Crystal  Space group  Method  r2SCAN band gap with spin-orbit coupling [eV]
BaAgAuSe2  Cmme, No. 67  r2SCAN + spin-orbit coupling  0.88
Ag3IO6  C2/m, No. 12  r2SCAN + spin-orbit coupling  0.29
CsCuIF  P3m1, No. 156  r2SCAN + spin-orbit coupling  1.81
KPb2LaBr8  P2/m, No. 10  r2SCAN + spin-orbit coupling  2.84
Bi2Se2S  R-3m  r2SCAN + spin-orbit coupling  0.00
Fr2RbInI6  Fm-3m, No. 225  r2SCAN + spin-orbit coupling  1.75
KPbBrF2  Cmcm, No. 63  r2SCAN + spin-orbit coupling  4.07
C8H9NO6  Pc, No. 7  r2SCAN + spin-orbit coupling  3.96
C6H4Ag2N4  P21/c, No. 14  r2SCAN + spin-orbit coupling  2.81
KTl2BiBr6  R3, No. 146  r2SCAN + spin-orbit coupling  2.61